DFT results

crystal & space group & method & result \\
\hline
LaCe$_{2}$Fe$_{3}$Ge$_{9}$ & Fmm2, #42 & PET-OMat-S (machine-learned potential) & unit cell volume 1116 Å³; number of formula units Z 4 \\
C$_{30}$H$_{34}$O$_{8}$ & C2, #5 & r2SCAN+rVV10 & unit cell volume 1210 Å³; number of formula units Z 2 \\
Ta$_{3}$W$_{2}$Os & P-3m1, #164 & r2SCAN & cell volume V (6 atoms) 98.76 Å³ \\
TiIr$_{3}$O$_{8}$ & R-3, #148 & SOGGA & volume of the unit cell (hexagonal axes, Z = 3) 344.2 Å³ \\